compound  case  theory  remark  result
amorphous Zr$_{33.33}$O$_{66.67}$  Cu on the Zr site ($\mathrm{Cu_{Zr}}$), mean of the individual site values  HSE  this method missed its lab check; a learned potential made the glass; only 1 of 6 sites gave a value  vertical charge transition level above the VBM, charge -1 to 0 0.22 eV; vertical charge transition level below the CBM, charge -1 to 0 5.02 eV
amorphous Hf2Si2O5N2  interstitial N, mean over sites  HSE  this method missed its lab check in oxides; a learned potential made the glass; only 2 of 6 sites gave a value  vertical charge transition level above the VBM, charge -2 to -1 0.26 eV; vertical charge transition level below the CBM, charge -2 to -1 3.98 eV
amorphous Zr$_{16.67}$Si$_{16.67}$O$_{66.67}$  Ag at an interstitial site ($\mathrm{Ag_{i}}$), mean of the individual site values  HSE  this method missed its lab check; a learned potential made the glass; often inside a band  vertical charge transition level above the VBM, charge +1 to +2 -0.46 eV; vertical charge transition level below the CBM, charge +1 to +2 5.98 eV